Computed values

At the r2SCAN+D3(BJ) level, a neutral vacant Pt site in Cu$_5$Pt$_3$ [R$\bar{3}$m, no. 166] (32-atom cell) shows a density of electronic states g(E) within roughly 0.4 eV on either side of the Fermi level of 0.491 states/eV per atom.
According to HSE06+D3(BJ), C$_{18}$H$_8$N$_4$Se$_2$ [C2/m, no. 12] (at 1 GPa) has a density of electronic states g(E) within roughly 0.4 eV on either side of the Fermi level of 0.056 states/eV per atom.
At the HSE06 level, a neutral Zn antisite on the Rh site (4-fold site) in Zn$_2$Rh$_2$Sr [I4/mmm, no. 139] (30-atom cell) (remark: doubtful: the average over energy may be far from the value at the Fermi level itself, and can even change the other way) shows a density of electronic states g(E) within roughly 0.4 eV on either side of the Fermi level of 0.330 states/eV per atom.
According to PBEsol, YGe [Pnma] has a density of electronic states g(E) within roughly 0.4 eV on either side of the Fermi level of 0.487 states/eV per atom.
At the SCAN level, Sn$_5$SSe$_5$Te$_4$ [P3m1, no. 156] shows a density of electronic states g(E) within roughly 0.4 eV on either side of the Fermi level of 0.264 states/eV per atom.
According to r2SCAN, Sr3FeCu2O9 [P-3] has a density of electronic states g(E) within roughly 0.4 eV on either side of the Fermi level of 0.452 states/eV per atom, a spin polarisation near the Fermi level of -37.30 % and a maximum local spin moment of 2.546 μ_B.
At the r2SCAN level, BaCa3Rh6Cu2 [R3m] (-2.4% uniaxial strain along [0001]) shows a density of electronic states g(E) within roughly 0.4 eV on either side of the Fermi level of 0.853 states/eV per atom, an E$_{strain}$ of 4.213 meV atom⁻¹ and a σ$_{uniaxial}$ (tensile > 0) of -3.240 GPa.
According to HSE06, Ti8Nb2C7N [Cc] (far pair) has a density of electronic states g(E) within roughly 0.4 eV on either side of the Fermi level of 0.280 states/eV per atom.
According to WC, AlB2-type niobium diboride [P6/mmm, no. 191] has a density of electronic states g(E) within roughly 0.4 eV on either side of the Fermi level of 0.347 states/eV per atom.
At the HSEsol level, the neutral H interstitial in La$_3$GeN [C2/m, no. 12] (30-atom cell) shows a density of electronic states g(E) within roughly 0.4 eV on either side of the Fermi level of 0.550 states/eV per atom.
At the PBEsol level, NpSi2 [C2/c] (+3% biaxial strain in the (010) plane) shows a density of electronic states g(E) within roughly 0.4 eV on either side of the Fermi level of 1.899 states/eV per atom, a maximum local spin moment of 3.380 μ_B, an E$_{strain}$ of 27.22 meV atom⁻¹ and an average in-plane normal stress (+ tensile, − compressive) of 7.716 GPa.
At the MS-PBEl level, a neutral vacant Sr site in Cd$_4$Pt$_2$Sr [P4$_2$/mnm, no. 136] (28-atom cell) shows a density of electronic states g(E) within roughly 0.4 eV on either side of the Fermi level of 0.369 states/eV per atom.